## MgScNO in Pmma
HSE06 hybrid DFT results
conventional cell volume (Z = 2): 98.39 Å³

## hexagonal IrIn₂ in P6̄2m, hexagonal
PET-MAD-S 1.6 (machine-learned potential) results
conventional cell volume (Z = 3): 174.1 Å³

## Nb4CoGe in P4/mcc
r2SCAN meta-GGA results
conventional cell volume: 195.8 Å³
number of atoms in the cell: 12

## Y2CoRhAl4 in Amm2
r2SCAN meta-GGA results
conventional cell volume (Z = 2): 292.2 Å³

## orthorhombic Ti₃RuCN in Imm2, orthorhombic
DFT (PBEsol) results
conventional cell volume (Z = 2): 146.7 Å³

## monoclinic LaAgSTe in P2₁/c, monoclinic
DFT (PBE) results
conventional cell volume (Z = 4): 410.6 Å³
volume per atom: 25.66 Å³

## monoclinic Hg₂AsP₃ in Pc, monoclinic
r²SCAN+rVV10 results
conventional cell volume: 284.2 Å³
number of atoms in the cell: 12

## hexagonal LiBeAs in P6₃/mmc, hexagonal
DFT (PBEsol) results
conventional cell volume: 90.68 Å³
number of formula units Z: 2

## cubic LiIrIn₂ in Fm3̄m, cubic
MACE-MPA-0 (machine-learned potential) results
conventional cell volume: 280.4 Å³
number of formula units Z: 4
volume per atom: 17.52 Å³

## tetragonal LiLaRu₂O₆ in P4/mmm, tetragonal
DFT (PBE) results
conventional cell volume (10 atoms): 120.8 Å³

## monoclinic Ba₅Sb₂O₉(O₂) in C2/c, monoclinic
r2SCAN meta-GGA results
conventional cell volume (72 atoms): 1174 Å³

## monoclinic Bi₃GaTe₆ in P2₁/c, monoclinic
r²SCAN+rVV10 results
conventional cell volume (80 atoms): 2783 Å³
volume per atom: 34.79 Å³

## tetragonal Na₂InGaTe₄ in I4̄2m, tetragonal
HSE06 hybrid DFT results
conventional cell volume: 580.5 Å³
number of formula units Z: 2

## orthorhombic LiGe₂P₃ in Cmc2₁, orthorhombic
r2SCAN meta-GGA results
conventional cell volume: 492.7 Å³
number of formula units Z: 4
volume per atom: 20.53 Å³

## orthorhombic Nd₂(CN₂)NCl in Cmmm, orthorhombic
r²SCAN+rVV10 results
conventional cell volume (Z = 4): 478.5 Å³

## orthorhombic perovskite NdScO₃
r2SCAN meta-GGA results
conventional cell volume: 259.4 Å³
number of formula units Z: 4

## orthorhombic Ir₉O in Pmmn, orthorhombic
r2SCAN meta-GGA results
conventional cell volume (Z = 2): 287.8 Å³

## In2PAs in P-4m2
GFN1-xTB (tight binding) results
conventional cell volume: 218.3 Å³
number of formula units Z: 2
volume per atom: 27.29 Å³

## HfZr4TaNbN7 in Cm
DFT (PBE) results
conventional cell volume: 326.4 Å³
number of atoms in the cell: 28

## rhombohedral AgCu₃S₅ in R3m, rhombohedral
r2SCAN meta-GGA results
conventional cell volume (hexagonal axes, Z = 3): 489.0 Å³
volume per atom: 18.11 Å³

## orthorhombic InGaAlSb₃ in C222₁, orthorhombic
PET-OMAD-S+D3(BJ) (machine-learned potential) results
conventional cell volume: 708.8 Å³
number of formula units Z: 4

## monoclinic ZrPtGe in P2₁/m, monoclinic
PET-OMat-S (machine-learned potential) results
conventional cell volume: 107.9 Å³
number of formula units Z: 2

## tetragonal Ti₃MoCu₂ in P4/mmm, tetragonal
r2SCAN meta-GGA results
conventional cell volume: 88.83 Å³
number of atoms in the cell: 6

## triclinic Cs₂₄Cr₇NbO₂₈ in P1, triclinic
HSE06 hybrid DFT results
conventional cell volume (Z = 1): 1451 Å³